At the r²SCAN+rVV10 level, PdHfTe2 in P21/c shows a density of states at the Fermi level with spin-orbit coupling of 0.03 per eV per atom.
According to GGA-PBEsol, trigonal O2 Rb2 Sr1 in P-3m1 (remark: without LO-TO splitting) has a highest Γ-point phonon frequency of 365 cm-1.
According to r²SCAN, tetragonal Au5 Ti3 in P4/mmm has a net magnetization of 0.16 Bohr magnetons per atom.
At the r²SCAN+D3(BJ) level, trigonal Hf1 S1 Se7 Sn3 in P3m1 ((0001) in-plane biaxial strain of +1.2%) shows a lattice strain perpendicular to the (0001) planes of -0.893 %.